DFT results

Q: What does BSE on r²SCAN give for Ca2(O2)Cl2 (space group P-3m1, trigonal)?
A: The O K-edge XLD is 15.78 Mb and the Bethe-Salpeter exciton binding energy E_b of the first O 1s absorption peak is 5.3 eV.

Q: What does BSE on r²SCAN give for La2O2Te (space group I4/mmm, tetragonal)?
A: The O K-edge XLD is 1.12 Mb and the Bethe-Salpeter exciton binding energy E_b of the first O 1s absorption peak is -0.6 eV.